First-principles data

Q: What does r2SCAN meta-GGA give for Au$_3$Ba$_3$Pd (Imm2)?
A: The unscreened Drude plasma frequency ħω_p is 2.83 eV, the smallest principal Drude plasma energy ħω_p is 2.59 eV, the energy of the lowest plasmon mode is 7.29 eV, the solar absorptance α$_s$ (opaque) is 53 %, the visible light transmittance of a 10 nm film is 40 % and the hyperbolic spectral bandwidth Δ(ħω) is 0.00 eV.

Q: What does r2SCAN meta-GGA give for La4Pt2Ga5 (P2/m)?
A: The unscreened Drude plasma frequency ħω_p is 3.63 eV, the smallest principal Drude plasma energy ħω_p is 2.59 eV, the energy of the lowest plasmon mode is 12.96 eV, the plasmonic quality factor −ε$_1$/ε$_2$ at 633 nm is 0.45, the solar absorptance α$_s$ (opaque) is 37 % and the visible light transmittance of a 10 nm film is 30 %.

Q: What does r2SCAN meta-GGA give for Pd$_4$Y$_3$Zn$_4$ (Immm)?
A: The unscreened Drude plasma frequency ħω_p is 3.93 eV, the smallest principal Drude plasma energy ħω_p is 3.38 eV, the energy of the lowest plasmon mode is 12.41 eV, the plasmonic quality factor −ε$_1$/ε$_2$ at 633 nm is 0.77, the solar absorptance α$_s$ (opaque) is 33 % and the visible light transmittance of a 10 nm film is 33 %.

Task: estimate the r2SCAN meta-GGA result for PtRu$_3$Si$_4$Y$_2$ (P$\bar{4}$m2).
Answer: unscreened Drude plasma frequency ħω_p 3.95 eV, smallest principal Drude plasma energy ħω_p 3.64 eV, energy of the lowest plasmon mode 17.79 eV, solar absorptance α$_s$ (opaque) 46 %, visible light transmittance of a 10 nm film 27 % and hyperbolic spectral bandwidth Δ(ħω) 0.00 eV

Task: estimate the r2SCAN meta-GGA result for As$_2$MnZr (P4/nmm).
Answer: unscreened Drude plasma frequency ħω_p 4.27 eV, smallest principal Drude plasma energy ħω_p 2.14 eV, energy of the lowest plasmon mode 18.73 eV, plasmonic quality factor −ε$_1$/ε$_2$ at 633 nm 0.11, solar absorptance α$_s$ (opaque) 42 % and visible light transmittance of a 10 nm film 26 %

Q: What does r2SCAN meta-GGA give for Ge$_4$Pt$_4$Sc$_3$ (Immm)?
A: The unscreened Drude plasma frequency ħω_p is 2.86 eV, the smallest principal Drude plasma energy ħω_p is 2.13 eV, the energy of the lowest plasmon mode is 17.15 eV, the solar absorptance α$_s$ (opaque) is 52 %, the visible light transmittance of a 10 nm film is 23 % and the hyperbolic spectral bandwidth Δ(ħω) is 0.00 eV.

Q: What does r2SCAN meta-GGA give for AlCu$_3$Pd$_4$ (I4/mmm)?
A: The unscreened Drude plasma frequency ħω_p is 5.31 eV, the smallest principal Drude plasma energy ħω_p is 5.19 eV, the plasmonic quality factor −ε$_1$/ε$_2$ at 633 nm is 0.55, the solar absorptance α$_s$ (opaque) is 36 %, the visible light transmittance of a 10 nm film is 29 % and the hyperbolic spectral bandwidth Δ(ħω) is 0.00 eV.

Q: What does r2SCAN meta-GGA give for As$_3$Cu$_2$PSi$_2$ (C2)?
A: The unscreened Drude plasma frequency ħω_p is 3.61 eV, the smallest principal Drude plasma energy ħω_p is 3.55 eV, the energy of the lowest plasmon mode is 17.47 eV, the solar absorptance α$_s$ (opaque) is 55 %, the visible light transmittance of a 10 nm film is 75 % and the hyperbolic spectral bandwidth Δ(ħω) is 0.00 eV.